* V₂MoB₂ in P4/mbm, no. 127: r²SCAN magnitude of e²qQ/h at the Mo site 1.02 MHz, highest NQR transition frequency for Mo 0.306 MHz, principal EFG component V_zz at the B site 0.32 ×10²¹ V/m², asymmetry parameter η of the B EFG tensor 0.78, magnitude of e²qQ/h at the B site 0.311 MHz, highest NQR transition frequency for B 0.171 MHz
* Pd₃Au₂In₃ in P6₃/mcm, no. 193: r²SCAN magnitude of e²qQ/h at the In site 210 MHz, highest NQR transition frequency for In 34.8 MHz
* Na₅CoO₂Te in P4/mmm, no. 123: r²SCAN magnitude of e²qQ/h at the O site 0.092 MHz, highest NQR transition frequency for O 0.028 MHz, principal EFG component V_zz at the Te site 5.79 ×10²¹ V/m², asymmetry parameter η of the Te EFG tensor 0.00
* Na2ZnSi in Cmcm: r²SCAN magnitude of e²qQ/h at the Zn site 42.2 MHz, highest NQR transition frequency for Zn 12.7 MHz, principal EFG component V_zz at the Si site 0.59 ×10²¹ V/m², asymmetry parameter η of the Si EFG tensor 0.29
* Ba₄SbTe₂ in I4₁/amd, no. 141: r2SCAN+rVV10 magnitude of e²qQ/h at the Sb site 45.4 MHz, highest NQR transition frequency for Sb 13.6 MHz, principal EFG component V_zz at the Te site -3.81 ×10²¹ V/m², asymmetry parameter η of the Te EFG tensor 0.29
* CaNiPtGe₂ in I4̄m2, no. 119: r²SCAN magnitude of e²qQ/h at the Ni site 3.52 MHz, highest NQR transition frequency for Ni 1.76 MHz, principal EFG component V_zz at the Ge site 5.24 ×10²¹ V/m², magnitude of e²qQ/h at the Ge site 24.8 MHz, highest NQR transition frequency for Ge 4.13 MHz
* NaLaTeS in R3̄m, no. 166: r2SCAN+rVV10 magnitude of e²qQ/h at the S site 1.20 MHz, highest NQR transition frequency for S 0.600 MHz
* PrNHCl in P6₃mc, no. 186: r²SCAN magnitude of e²qQ/h at the H site 0.255 MHz, highest NQR transition frequency for H 0.191 MHz, principal EFG component V_zz at the Cl site 2.00 ×10²¹ V/m², asymmetry parameter η of the Cl EFG tensor 0.00, magnitude of e²qQ/h at the Cl site 3.95 MHz, highest NQR transition frequency for Cl 1.98 MHz
* RbOsV2O8 in C2/m: r²SCAN magnitude of e²qQ/h at the V site 2.78 MHz, highest NQR transition frequency for V 0.538 MHz
* La2OTe2 in Ibam: r2SCAN+rVV10 magnitude of e²qQ/h at the O site 0.625 MHz, highest NQR transition frequency for O 0.186 MHz, principal EFG component V_zz at the Te site 7.78 ×10²¹ V/m², asymmetry parameter η of the Te EFG tensor 0.00
* ScZr2Zn6 in P6/mmm: r²SCAN magnitude of e²qQ/h at the Zr site 48.5 MHz, highest NQR transition frequency for Zr 14.5 MHz, principal EFG component V_zz at the Zn site 5.90 ×10²¹ V/m², asymmetry parameter η of the Zn EFG tensor 0.39, magnitude of e²qQ/h at the Zn site 17.4 MHz, highest NQR transition frequency for Zn 5.08 MHz
* NaCuPdF₆ in P4₂nm, no. 102: r2SCAN+U magnitude of e²qQ/h at the Cu site 142 MHz, highest NQR transition frequency for Cu 71.0 MHz
* RbSrZnBr₅ in C2/c, no. 15: r2SCAN+rVV10 magnitude of e²qQ/h at the Sr site 46.3 MHz, highest NQR transition frequency for Sr 7.68 MHz, principal EFG component V_zz at the Zn site -1.13 ×10²¹ V/m², asymmetry parameter η of the Zn EFG tensor 0.61, magnitude of e²qQ/h at the Zn site 3.33 MHz, highest NQR transition frequency for Zn 0.938 MHz
* sodium lutetium sulfide in R3̄m, no. 166: r²SCAN magnitude of e²qQ/h at the Lu site 217 MHz, highest NQR transition frequency for Lu 46.5 MHz, principal EFG component V_zz at the S site -0.11 ×10²¹ V/m², asymmetry parameter η of the S EFG tensor 0.00, magnitude of e²qQ/h at the S site 0.184 MHz, highest NQR transition frequency for S 0.092 MHz
* K₂PdBrCl₃ in Amm2, no. 38: r2SCAN+rVV10 magnitude of e²qQ/h at the Br site 297 MHz, highest NQR transition frequency for Br 149 MHz
* Co₂Ni₄Ga₂C in P4/mmm, no. 123: r²SCAN magnitude of e²qQ/h at the Ga site 2.24 MHz, highest NQR transition frequency for Ga 1.17 MHz, principal EFG component V_zz at the C site 0.72 ×10²¹ V/m², asymmetry parameter η of the C EFG tensor 0.07